Within r2SCAN+D3(BJ), substitutional germanium on the aluminum site in Al2Cu2Ca [I4/mmm] (1 out of 10) is found to have a near-Fermi-level density of states (DOS, window half-width ≈ 0.4 eV) of 0.433 states/eV per atom. NbTi5C6 [P-3m1] was studied in DFT-PBEsol, where its near-Fermi-level density of states (DOS, window half-width ≈ 0.4 eV) equals 0.222 states/eV per atom, its G_Hill equals 195.7 GPa, its modulus of elasticity (Hill average) equals 474.7 GPa, its c11 equals 537.1 GPa, its c12 equals 136.6 GPa and its c13 equals 157.0 GPa. Within DFT-PBEsol, InAuZr [P42/mmc] is found to have a near-Fermi-level density of states (DOS, window half-width ≈ 0.4 eV) of 0.716 states/eV per atom and a relative energy vs. F-43m ordering of 322.7 meV/atom. Zr3O [P6322] was studied in DFT-r2SCAN, where its near-Fermi-level density of states (DOS, window half-width ≈ 0.4 eV) equals 0.628 states/eV per atom. Within BEEF-vdW, a neutral zinc vacancy defect in ZnAu3Y4 [P4/mmm] (calculated in a cell of 32 atoms) is found to have a near-Fermi-level density of states (DOS, window half-width ≈ 0.4 eV) of 0.817 states/eV per atom. Within DFT-r2SCAN, Cr3Hf4C2N5 [R3m] is found to have a near-Fermi-level density of states (DOS, window half-width ≈ 0.4 eV) of 0.310 states/eV per atom, a spin polarization around the Fermi energy of 27.56 % and a max. atomic spin moment m_s of 2.580 μ_B. Within r2SCAN+D3(BJ)-ATM, corundum-type Ti2O3 [R-3c] is found to have a near-Fermi-level density of states (DOS, window half-width ≈ 0.4 eV) of 0.536 states/eV per atom. TaNbCo6Al4 [I4/mmm] (-2.25% biaxial strain in the (001) plane, other dimensions held) was studied in HSEsol, where its near-Fermi-level density of states (DOS, window half-width ≈ 0.4 eV) equals 0.304 states/eV per atom, its strain energy per atom equals 21.30 meV/atom and its direction-averaged in-plane stress σ_ip (positive for tension) equals -13.65 GPa.